r2SCAN meta-GGA gives Mg3Ru2O9 (space group P-1) an elastic shear modulus of 46 GPa and a Young's modulus of 119 GPa. r2SCAN+rVV10 gives In2GaAlS4 (space group I-4) an Al 3p PDOS per atom integrated over occupied states of 1.6, a S 3p PDOS per atom integrated over occupied states of 4.7 and a VBM-referenced center of mass of the occupied S 3p partial DOS of -3.37 eV.